Li$_3$RhO$_4$ (Cmmm, #65) / vdW-DF2 (remark: not the ground state) / unit cell volume 154.4 Å³ / number of atoms in the cell 16
Ni$_6$Cu$_2$AgIn$_3$ (P$\bar{6}$m2, #187) / r2SCAN meta-GGA / unit cell volume (Z = 1) 186.6 Å³
Ca4AgAu2Bi (R-3m) / PET-OMat-S (machine-learned potential) / unit cell volume (hexagonal axes, 24 atoms) 641.3 Å³
GeSiSe3 (C2/m) / r²SCAN+D4 / unit cell volume 509.6 Å³ / number of formula units Z 4
ErBiCl$_6$ (C2, #5) / r²SCAN+rVV10 / volume of the conventional unit cell 479.7 Å³ / number of formula units Z 2 / volume per atom 29.98 Å³
Ba$_3$ZnS$_4$ (R$\bar{3}$c, #167) / AM05 / volume of the conventional unit cell (hexagonal axes) 1383 Å³ / number of atoms in the cell 48
TaW4Cr4 (I4/mmm) / MACE-MPA-0 (machine-learned potential) / unit cell volume 259.5 Å³ / number of formula units Z 2
ZrTaNi$_4$ (F$\bar{4}$3m, #216) / PET-OMat-S (machine-learned potential) / unit cell volume 322.0 Å³ / number of atoms in the cell 24 / volume per atom 13.42 Å³
NaBiZnCl6 (P-31c) / r²SCAN+rVV10 / volume of the unit cell (18 atoms) 454.0 Å³ / volume per atom 25.22 Å³
MgSc2SiO6 (P-6m2) / MACE-MPA-0+D3(BJ) (machine-learned potential) / volume of the conventional unit cell 106.9 Å³ / number of atoms in the cell 10 / volume per atom 10.69 Å³
CsBaBi (P4/nmm, #129) / optB88-vdW / cell volume (Z = 2) 337.3 Å³
Na$_2$BaNpF$_8$ (I$\bar{4}$m2, #119) / r²SCAN+U / conventional cell volume 371.8 Å³ / number of atoms in the cell 24
Ba2Sn3Ge2 (C2/m) / r2SCAN meta-GGA / volume of the conventional unit cell 442.1 Å³ / number of formula units Z 2
LaNbO$_4$ (lanthanum niobate) (P2/c, #13) / r2SCAN meta-GGA / unit cell volume 165.5 Å³ / number of formula units Z 2 / volume per atom 13.79 Å³
LaSF (P4/nmm) / r2SCAN meta-GGA / volume of the unit cell (Z = 2) 114.6 Å³
cubic lithium bismuthide (Fm$\bar{3}$m, #225) / optB88-vdW / unit cell volume 301.6 Å³ / number of formula units Z 4
ScGaN$_2$ (Pmmn, #59) / PET-OMAD-S (machine-learned potential) / conventional cell volume 82.52 Å³ / number of formula units Z 2
Ag$_2$In$_2$Te$_3$S (C2, #5) / r²SCAN+rVV10 / unit-cell volume 493.1 Å³ / number of formula units Z 2
CsPF$_6$ (cesium hexafluorophosphate) (R$\bar{3}$, #148) / r2SCAN meta-GGA / unit cell volume (hexagonal axes) 385.2 Å³ / number of formula units Z 3 / volume per atom 16.05 Å³
MgCd$_2$Te$_3$ (C2, #5) / PET-MAD-S 1.6 (machine-learned potential) / unit cell volume (Z = 2) 371.2 Å³
NdYIn$_2$O$_6$ (P31m, #157) / r²SCAN+rVV10 / conventional cell volume 432.9 Å³ / number of atoms in the cell 30 / volume per atom 14.43 Å³
InAl$_3$As$_3$Sb (P3m1, #156) / GGA-PBEsol / unit cell volume 205.2 Å³ / number of formula units Z 1 / volume per atom 25.65 Å³
Al$_2$SnTe (I$\bar{4}$2d, #122) / GGA-PBEsol / unit cell volume (16 atoms) 479.7 Å³
CaZr$_2$TaP$_4$ (R$\bar{3}$m, #166) / GGA-PBE / unit-cell volume (hexagonal axes, 24 atoms) 457.9 Å³ / volume per atom 19.08 Å³
ZrTi3Ta6Si8 (P1) / r2SCAN meta-GGA / conventional cell volume 284.8 Å³ / number of formula units Z 1
ordered Sn$_{1.5}$Ge$_{0.5}$C (P3m1, #156) / GGA-PBEsol / unit-cell volume 117.4 Å³ / number of atoms in the cell 6 / volume per atom 19.57 Å³
SrIrTeO$_6$ (P$\bar{3}$1c, #163) / r2SCAN meta-GGA / cell volume 256.9 Å³ / number of formula units Z 2
Mo5Ge3C (P63/mcm) / r2SCAN meta-GGA / conventional cell volume 252.4 Å³ / number of formula units Z 2
Be$_2$CdHgSe$_4$ (I$\bar{4}$, #82) / r2SCAN meta-GGA / cell volume 356.2 Å³ / number of formula units Z 2
ordered Ga$_{0.8}$Al$_{0.2}$As (I$\bar{4}$, #82) / PET-MAD-S 1.6 (machine-learned potential) / cell volume (20 atoms) 456.6 Å³
Co$_3$Cu$_5$ (P4/mmm, #123) / r2SCAN meta-GGA / unit cell volume 90.23 Å³ / number of atoms in the cell 8
NbNi3Se5 (Pmn21) / r²SCAN+rVV10 / cell volume V (Z = 2) 316.1 Å³